Simulation summary

Q: What does hybrid DFT (HSE06) give for monoclinic PtI2Br (space group C2/c, monoclinic)?
A: The shortest I–neighbor distance in the first coordination shell is 2.610 Å and the longest center-to-vertex distance in the I coordination polyhedron is 3.407 Å.

Q: What does DFT (r2SCAN) give for zabuyelite (Li2CO3)?
A: The high-frequency dielectric constant is 2.34, the ε_ion is 2.91, the refractive index is 1.53, the Δn is 0.142, the optical reflectivity at photon energies below Eg is 0.044 and the electronic polarizability αe is 4.25 Å³ per formula unit.
When it is measured, the refractive index is 1.43 (monoclinic, at 589 nm, lower of two listed values).